Simulation summary

According to derived from AMSET without the carriers' screening of phonons (r2SCAN's bands fitted to HSE06's, with spin-orbit coupling), and from the phonons' Boltzmann equation (r2SCAN+rVV10), Sr$_3$Ga$_2$As$_4$ (strontium gallium arsenide) [C2/c] has a peak figure of merit with holes at 600 K for the lattice scaled from 300 K of 0.217. At the derived from AMSET without the carriers' screening of phonons (r2SCAN's bands fitted to HSE06's, with spin-orbit coupling), and from the phonons' Boltzmann equation (r2SCAN+rVV10) level, AgIn$_5$Te$_8$ (silver indium telluride) [P$\bar{4}$2m] shows a peak figure of merit with holes at 600 K for the lattice scaled from 300 K of 0.41.